First-principles data

crystal & symmetry & theory & result \\
\hline
AuCu2VSe4 & P-42m & PBEsol+U & unit-cell volume (Z = 1) 184.3 Å³ \\
BeMg$_3$Po$_4$ & P$\bar{4}$3m & PET-MAD-S 1.6 (machine-learned potential) & unit-cell volume 268.4 Å³; number of formula units Z 1 \\